r2SCAN meta-GGA gives PdBe5 (space group F-43m) a 450 nm reflectance of 40 %, a 550 nm reflectance of 52 %, a 633 nm reflectance of 53 % and a 650 nm reflectance of 52 %.
r2SCAN meta-GGA gives Ca2Ag4Al5 (space group Fmmm) a 450 nm reflectance of 59 %, a 550 nm reflectance of 58 %, a 633 nm reflectance of 59 % and a 650 nm reflectance of 59 %.
r2SCAN meta-GGA predicts that Pt2In2Ga (space group Immm) has a 450 nm reflectance of 49 %, a 550 nm reflectance of 54 %, a 633 nm reflectance of 57 % and a 650 nm reflectance of 57 %.
r2SCAN meta-GGA gives Ni4GaGe (space group Pmc21, no. 26) a 450 nm reflectance of 45 %, a 550 nm reflectance of 54 %, a 633 nm reflectance of 59 % and a 650 nm reflectance of 60 %.
r2SCAN meta-GGA gives Sr3O2F (space group Cmcm, no. 63) a 450 nm reflectance of 8 %, a 550 nm reflectance of 12 %, a 633 nm reflectance of 13 % and a 650 nm reflectance of 16 %.
r2SCAN meta-GGA gives fcc La (space group Fm-3m, no. 225) a 450 nm reflectance of 73 %, a 550 nm reflectance of 73 %, a 633 nm reflectance of 68 % and a 650 nm reflectance of 67 %.
r2SCAN meta-GGA gives SrAu4Te (space group F-43m, no. 216) a 450 nm reflectance of 52 %, a 550 nm reflectance of 56 %, a 633 nm reflectance of 56 % and a 650 nm reflectance of 57 %.
r2SCAN meta-GGA gives HfPt2Zn (space group Pmmn, no. 59) a 450 nm reflectance of 48 %, a 550 nm reflectance of 52 %, a 633 nm reflectance of 55 % and a 650 nm reflectance of 55 %.
r2SCAN meta-GGA predicts that Ni4GeSb (space group Cmcm, no. 63) has a 450 nm reflectance of 46 %, a 550 nm reflectance of 53 %, a 633 nm reflectance of 63 % and a 650 nm reflectance of 64 %.
r2SCAN meta-GGA gives Pd5AgZn6 (space group Cmmm, no. 65) a 450 nm reflectance of 45 %, a 550 nm reflectance of 57 %, a 633 nm reflectance of 68 % and a 650 nm reflectance of 70 %.
r2SCAN meta-GGA predicts that Ti2VAlC (space group P4/mmm, no. 123) has a 450 nm reflectance of 54 %, a 550 nm reflectance of 54 %, a 633 nm reflectance of 50 % and a 650 nm reflectance of 51 %.
r2SCAN meta-GGA gives Mg2Rh4Zn3 (space group C2/m, no. 12) a 450 nm reflectance of 50 %, a 550 nm reflectance of 59 %, a 633 nm reflectance of 64 % and a 650 nm reflectance of 65 %.
r2SCAN meta-GGA gives Nb5W2 (space group I4/mmm, no. 139) a 450 nm reflectance of 57 %, a 550 nm reflectance of 58 %, a 633 nm reflectance of 60 % and a 650 nm reflectance of 60 %.
r2SCAN meta-GGA gives Hf4C2S (space group R-3m) a 450 nm reflectance of 35 %, a 550 nm reflectance of 43 %, a 633 nm reflectance of 51 % and a 650 nm reflectance of 53 %.
r2SCAN meta-GGA gives TaIr (space group Pmma, no. 51) a 450 nm reflectance of 51 %, a 550 nm reflectance of 51 %, a 633 nm reflectance of 51 % and a 650 nm reflectance of 51 %.
r2SCAN meta-GGA predicts that La2Mo2Si2C (space group C2/m) has a 450 nm reflectance of 47 %, a 550 nm reflectance of 49 %, a 633 nm reflectance of 49 % and a 650 nm reflectance of 49 %.
r2SCAN meta-GGA gives ordered YTe0.2S0.8 (space group C2/m, no. 12) a 450 nm reflectance of 24 %, a 550 nm reflectance of 54 %, a 633 nm reflectance of 69 % and a 650 nm reflectance of 71 %.
r2SCAN meta-GGA gives BaRhSn (space group P4/nmm, no. 129) a 450 nm reflectance of 44 %, a 550 nm reflectance of 39 %, a 633 nm reflectance of 52 % and a 650 nm reflectance of 55 %.
r2SCAN meta-GGA predicts that Ca2Ni2Zn (space group C2/c, no. 15) has a 450 nm reflectance of 54 %, a 550 nm reflectance of 58 %, a 633 nm reflectance of 60 % and a 650 nm reflectance of 59 %.
r2SCAN meta-GGA predicts that Ca2Ni3GaSi4 (space group P-4m2) has a 450 nm reflectance of 42 %, a 550 nm reflectance of 44 %, a 633 nm reflectance of 47 % and a 650 nm reflectance of 49 %.
r2SCAN meta-GGA gives Ca3Ir2C (space group C2/c, no. 15) a 450 nm reflectance of 38 %, a 550 nm reflectance of 42 %, a 633 nm reflectance of 43 % and a 650 nm reflectance of 43 %.